Q: What does OFR2 give for cubic In$_{3}$MgRh (space group Pm$\bar{3}$m, cubic) (remark: doubtful: it includes the strain energy of another functional's geometry)?
A: The formation energy is 0.0 eV per atom.

Task: estimate the r²SCAN result for hexagonal Co$_{6}$HfGe$_{6}$ (space group P6/mmm, hexagonal) ((10$\bar{1}$0)-plane biaxial strain: -1.6%).
Answer: volume 13 Å³ per atom

Q: What does r²SCAN+rVV10 give for the La$_{2}$O$_{3}$(0001) (A-type sesquioxide type)–Pd(001) interface?
A: The spacing is 1.92 Å.

Task: estimate the r²SCAN result for cubic InMn$_{3}$C (space group Pm$\bar{3}$m, cubic).
Answer: reflectance (450 nm) 44 %, reflectance (550 nm) 46 %, reflectance (633 nm) 51 % and reflectance (650 nm) 53 %

Q: What does r²SCAN give for brannerite-type MgV2O6 (space group C2/m)?
A: The strongest infrared line is 536 cm-1, the strongest infrared line's intensity is 4757 km/mol, the total infrared intensity is 10932 km/mol and the highest polar longitudinal frequency is 1014 cm-1.

Q: What does r²SCAN give for tetragonal Ga$_{2}$Ta$_{5}$Si (space group I4/mcm, tetragonal)?
A: The states at Fermi level with spin-orbit coupling is 0.44 per eV per atom.

Q: What does r²SCAN+rVV10 give for triclinic AuSe$_{6}$Br$_{2}$ (space group P$\bar{1}$, triclinic)?
A: The net magnetic moment is 0.0 μB per atom.

Task: estimate the r²SCAN result for Ni7In3 (space group C2/m).
Answer: states at the Fermi level per eV per atom of its element (Ni 3d) 0.58, states at the Fermi level per eV per atom of its element (In 5s) 0.041 and states at the Fermi level per eV per atom of its element (In 5p) 0.15

Q: What does PBEsol+DMFT give for orthorhombic Ga$_{2}$Ti$_{5}$ZrO$_{2}$ (space group Amm2, orthorhombic)?
A: The calculated band gap is 0.0 eV.

Q: What does r²SCAN give for orthorhombic SnGa$_{2}$Y$_{2}$ (space group Cmmm, orthorhombic)?
A: The plasma frequency is 3.43 eV, the rms Fermi velocity is 4.75 ×10⁵ m/s, the resistivity times mean free path is 21.9 ×10⁻¹⁶ Ω m², the lowest plasma frequency is 3.10 eV, the highest plasma frequency is 3.60 eV and the resistivity times mean free path along best axis is 19.8 ×10⁻¹⁶ Ω m².

Q: What does r²SCAN give for cubic Th$_{3}$CeO$_{8}$ (space group Pm$\bar{3}$m, cubic)?
A: The volume is 14 Å³ per atom.

Task: estimate the HSE06 result for Li$_{Cd}$ in monoclinic CdCu$_{2}$GeSeS$_{3}$ (space group Cm, monoclinic).
Answer: transition level above valence band (0/-1) 0.07 eV and transition level below conduction band (0/-1) 1.34 eV

Task: estimate the HSE06 result for Te2O5 (space group P21212) (temperature: 300).
Answer: lattice thermal conductivity in its best direction at 300 K by the Boltzmann equation in HSE06 8.27 W/(m K), mean lattice thermal conductivity with one isotope of each element at 300 K by the Boltzmann equation in HSE06 5.40 W/(m K), share of the heat-carrying phonons' scattering that is by four-phonon collisions at 300 K by the Boltzmann equation in HSE06 10.0 %, free path beyond which half of the heat is carried at 300 K by the Boltzmann equation in HSE06 30.9 nm, lattice thermal conductivity along a at 300 K by the Boltzmann equation in HSE06 2.31 W/(m K) and lattice thermal conductivity along b at 300 K by the Boltzmann equation in HSE06 8.27 W/(m K)

Task: estimate the r²SCAN+rVV10 result for BeAl2Sn2N4 (space group P21).
Answer: calculated band gap 0.1 eV

Task: estimate the r²SCAN result for Ti2TaPd8 (space group C2/m).
Answer: colour CIELAB (L*) 79, colour CIELAB (a*) 0.00, colour CIELAB (b*) 1 and colour CIELAB (C*) 1

Task: estimate the r²SCAN result for KGaH4 (space group Pnma).
Answer: elastic constant (C11) 22.7 GPa, elastic constant (C12) 12.6 GPa, elastic constant (C13) 5.1 GPa, elastic constant (C22) 21.9 GPa, elastic constant (C23) 5.9 GPa and elastic constant (C33) 27.5 GPa